## KMnSb in P4/nmm
HSE06 fit to orders, Monte Carlo results
remark: classical, and 325 K with the quantum factor
Néel point from a fit to magnetic orders with the HSE06 hybrid functional: 232 K